Simulation summary

DFT (r2SCAN) gives AgCoZr₄ (P4/mmm, #123) (remark: other calculations of this phase find no net moment) a total magnetic moment of 1.11 μB/formula unit.

DFT (r2SCAN) predicts that monoclinic Hf<sub>2</sub>CrTl<sub>2</sub>S<sub>6</sub> (C2/m) has a total magnetic moment of 0.00 μB/formula unit.

DFT (r2SCAN) predicts that tetragonal Sc<sub>7</sub>HgN<sub>7</sub> (P4/mmm) has a total magnetic moment of 0.00 μB/formula unit.

WC predicts that VInF3 (Pm-3m) has a total magnetic moment of 0.00 μB/formula unit.

r2SCAN+rVV10 predicts that triclinic AuPb<sub>5</sub>Cs<sub>6</sub>Br<sub>18</sub> (P-1) (remark: the magnetic order is undecided) has a total magnetic moment of 0.00 μB/formula unit.

DFT (r2SCAN) gives tetragonal Mn<sub>2</sub>La<sub>3</sub>Si<sub>2</sub>H<sub>4</sub> (I4/mmm) a total magnetic moment of 0.00 μB/formula unit.

DFT (r2SCAN) gives cubic PdNaTe (F-43m) a total magnetic moment of 0.00 μB/formula unit.

DFT (r2SCAN) predicts that monoclinic NiRbAs (C2/m) has a total magnetic moment of 0.00 μB/formula unit.

DFT (r2SCAN) predicts that TaCo (P4/mmm) (remark: not the ground state) has a total magnetic moment of 1.85 μB/formula unit.

r2SCAN+rVV10 gives AlSiTe (R-3m) a total magnetic moment of 0.00 μB/formula unit.

DFT (PBE) predicts that cubic Ni<sub>3</sub>Gd<sub>4</sub> (I-43d) has a total magnetic moment of 0.00 μB/formula unit.

DFT (r2SCAN) predicts that Ca2CuO3 (Immm) has a total magnetic moment of 0.00 μB/formula unit.

DFT (r2SCAN) gives tetragonal YTlTe<sub>2</sub> (I4/mcm) a total magnetic moment of 0.00 μB/formula unit.

DFT (r2SCAN) gives Mn2CoAl2B2 (Cmmm) a total magnetic moment of 0.00 μB/formula unit.

DFT (r2SCAN) predicts that orthorhombic Pd<sub>3</sub>K<sub>2</sub>Se<sub>4</sub> (Fddd) has a total magnetic moment of 0.00 μB/formula unit.

DFT (PBEsol) predicts that SmOF (R-3m) (remark: other calculations of this phase find no net moment) has a total magnetic moment of 5.00 μB/formula unit.

r2SCAN+rVV10 gives monoclinic SnZrO<sub>3</sub> (P2<sub>1</sub>/c) a total magnetic moment of 0.00 μB/formula unit.

MGGAC predicts that tetragonal CrCs<sub>4</sub>S<sub>4</sub> (I-42m) (remark: another spin order may be lower) has a total magnetic moment of 2.00 μB/formula unit.

DFT (r2SCAN) gives orthorhombic ZnY<sub>2</sub>Ge (Pmc2<sub>1</sub>) a total magnetic moment of 0.89 μB/formula unit.

DFT (r2SCAN) gives monoclinic Ga<sub>2</sub>Sr<sub>2</sub>Te<sub>5</sub> (Cc) a total magnetic moment of 0.00 μB/formula unit.

r2SCAN+rVV10 gives BeAg₂SiTe₄ (I4̄, #82) a total magnetic moment of 0.00 μB/formula unit.

DFT (r2SCAN) predicts that hexagonal AlSc<sub>3</sub>B<sub>4</sub> (P-6m2) has a total magnetic moment of 0.00 μB/formula unit.

DFT (r2SCAN) predicts that AlMo2N5 (P-3) has a total magnetic moment of 0.00 μB/formula unit.

DFT (r2SCAN) predicts that tetragonal Cu<sub>4</sub>TlSe<sub>3</sub> (P4/mmm) has a total magnetic moment of 0.00 μB/formula unit.

r2SCAN+rVV10 predicts that GaCoSb₂ (Pm, #6) (remark: the magnetic order is undecided) has a total magnetic moment of 0.00 μB/formula unit.

DFT (LDA) gives hexagonal NiPtFe<sub>4</sub> (P6/mmm) (remark: another spin order may be lower) a total magnetic moment of 8.20 μB/formula unit.

DFT (r2SCAN) predicts that rhombohedral Sn<sub>2</sub>Ir<sub>3</sub>Hf<sub>2</sub> (R3m) has a total magnetic moment of 0.97 μB/formula unit.

DFT (r2SCAN) predicts that tetragonal LuSr<sub>2</sub>Si<sub>6</sub> (I4<sub>1</sub>/amd) has a total magnetic moment of 0.00 μB/formula unit.

DFT (r2SCAN) predicts that orthorhombic CdAg<sub>2</sub>SiSeS<sub>3</sub> (Pmn2<sub>1</sub>) has a total magnetic moment of 0.00 μB/formula unit.

DFT (r2SCAN) gives Pd13Ni2 (P-1) a total magnetic moment of 6.87 μB/formula unit.

r2SCAN+U gives NiSc3O6 (P-3m1) (remark: the magnetic order is undecided) a total magnetic moment of 1.0 μB/formula unit.

r2SCAN+D4 gives orthorhombic arsenic dioxide (Pnma) a total magnetic moment of 0.00 μB/formula unit.